Simulation summary

| formula | symmetry | functional | V/N [Å^3/atom] |
|---|---|---|---|
| ordered AlSb0.5P0.5 | I-42d | r2SCAN | 24.6 |
| Mg5ZnS5Se | R3 | r2SCAN | 22.6 |
| HfZr3N | Pm-3m | r2SCAN | 18.8 |
| Ti2CSb | R-3m | r2SCAN | 15.2 |
| Ga2AlN2Sb | Imm2 | PBEsol | 17.0 |
| NbCo2Ti | Fm-3m | HSE03 | 14.3 |
| CuAgAu4Zn2 | R-3m | r2SCAN | 15.8 |
| TiMn2GaC2 | P63/mmc | PBEsol | 10.5 |
| Rb3Ac2BiSe6 | C2/m | r2SCAN+rVV10 | 34.5 |
| Cu3Cr8SnS16 | R3m | r2SCAN | 17.8 |
| SrAcZn2 | Fm-3m | r2SCAN | 29.4 |
| BaMgCO3F2 | P63/m | SevenNet-0 (machine-learned potential) | 13.2 |